Simulation summary

- ScInAlN3 in P-3m1: r2SCAN+SOC volume of the conventional unit cell (Z = 2) 128.9 Å³
- In$_6$P$_5$As in Pmm2: PET-OMat-S (machine-learned potential) volume of the conventional unit cell (Z = 1) 323.4 Å³
- BiWVO6 in C2/m: PBE+U volume of the conventional unit cell 493.9 Å³, number of atoms in the cell 36
- Na2SrO2 in P-3m1: DFT (r2SCAN) volume of the conventional unit cell 75.13 Å³, number of atoms in the cell 5, volume per atom 15.03 Å³
- Cu$_2$CdSiSeS$_3$ in Cm: hybrid DFT (HSE06) volume of the conventional unit cell 323.4 Å³, number of atoms in the cell 16, volume per atom 20.21 Å³
- NbRu3O8 in Cmmm: GFN1-xTB (tight binding) volume of the conventional unit cell (24 atoms) 256.5 Å³, volume per atom 10.69 Å³
- B19 TiPt in Pmma: DFT (r2SCAN) volume of the conventional unit cell 61.84 Å³, number of formula units Z 2
- In2GaN3 in Cmc21: PET-MAD-S 1.6 (machine-learned potential) volume of the conventional unit cell 337.1 Å³, number of formula units Z 4, volume per atom 14.04 Å³
- Ti$_2$FeCo$_2$ in Immm: SevenNet-l3i5 (machine-learned potential) volume of the conventional unit cell (Z = 2) 135.9 Å³
- MnAgAuZn in F-43m: DFT (r2SCAN) volume of the conventional unit cell 255.2 Å³, number of formula units Z 4
- V$_4$MnMo$_3$ in Im-3m: DFT-PBEsol volume of the conventional unit cell 214.2 Å³, number of atoms in the cell 16
- Sn5S6 in P-1: DFT (r2SCAN) volume of the conventional unit cell 299.8 Å³, number of formula units Z 1
- Te6ICl2 in Cm: r2SCAN+rVV10 volume of the conventional unit cell 1208 Å³, number of atoms in the cell 36
- zircon-type LuPO$_4$: SevenNet-l3i5 (machine-learned potential) volume of the conventional unit cell (Z = 4) 278.2 Å³
- K$_2$NbBr$_2$Cl$_4$ in C2/m: r2SCAN+rVV10 volume of the conventional unit cell 505.3 Å³, number of atoms in the cell 18
- ordered Al$_{0.75}$Ga$_{0.25}$B$_2$ in Fmmm: PET-OMAD-S (machine-learned potential) volume of the conventional unit cell (48 atoms) 419.0 Å³